Computed values

tetragonal BaPbTi2O6 (space group I4mm, tetragonal) was studied in r2SCAN, where its ΔH_f equals -2.97 eV atom⁻¹.